DFT results

When hexagonal niobium tin boride Nb4SnB3 in P63/mmc, no. 194 is calculated with r2SCAN meta-GGA, the elastic tensor component C11 is 339 GPa, the elastic tensor component C12 is 98.5 GPa, the elastic tensor component C13 is 136 GPa, the elastic tensor component C33 is 325 GPa and the elastic tensor component C44 is 143 GPa. We ran r2SCAN meta-GGA on InGa4P3As2 in R3m (+1.5% uniaxial strain along [11-20], other dimensions held) and found that its lowest Γ-point phonon frequency excluding acoustic modes (imaginary reported as negative) is 45.36 cm^-1. In the lab, unstrained CdSnAs2 (chalcopyrite, I-42d) shows a band gap of 0.26 eV. We ran HSE06 hybrid DFT on orthorhombic CdSnAs2 (cadmium tin arsenide) in Ama2, no. 40 (biaxially strained by -0.75% in the (001) plane) (remark: doubtful) and found that its calculated direct gap Eg,dir is 0.251 eV. We ran r2SCAN meta-GGA on hexagonal zirconium platinum selenide Zr6PtSe2 in P-62m, no. 189 and found that its imaginary part of the interband dielectric function at 0.5 eV is 62, its imaginary part of the interband dielectric function at 0.75 eV is 65, its imaginary part of the interband dielectric function at 1 eV is 43, its imaginary part of the interband dielectric function at 1.25 eV is 34, its imaginary part of the interband dielectric function at 1.5 eV is 37 and its imaginary part of the interband dielectric function at 2 eV is 25. We ran MACE-MPA-0 (machine-learned potential) on Sr6Ga2O in Fm-3m and found that its lowest Γ-point phonon frequency excluding acoustic modes (imaginary reported as negative) is -52.18 cm^-1. When cubic actinium gallium aluminum oxide Ac2GaAlO6 in Fm-3m, no. 225 is calculated with HSE06 hybrid DFT, the calculated lowest direct bandgap is 5.58 eV, the calculated fundamental gap including spin–orbit effects is 5.43 eV and the calculated minimum direct band gap with spin-orbit coupling is 5.43 eV. We ran r2SCAN+rVV10 on RbTlZrTe3 in P21/m and found that its main component Vzz of the EFG tensor at Zr is -2.43 ×10²¹ V/m², its EFG asymmetry (Zr) is 0.02, its magnitude of CQ(Zr) is 10.3 MHz and its highest pure quadrupole resonance frequency of zirconium is 3.10 MHz. In the lab, Na2Ga2GeS6 (Fdd2) shows a band gap of 3.29 eV (orthorhombic). We ran G0W0 from r2SCAN on orthorhombic Na2Ga2GeS6 in Fdd2, no. 43 (r²SCAN-relaxed geometry) and found that its calculated lowest direct bandgap is 4.56 eV.